Computed values

- CoRhAs in P4/nmm: r2SCAN average partial charge on cobalt by Bader partitioning 0.16 e, average partial charge on rhodium by Bader partitioning -0.05 e, average partial charge on arsenic by Bader partitioning -0.10 e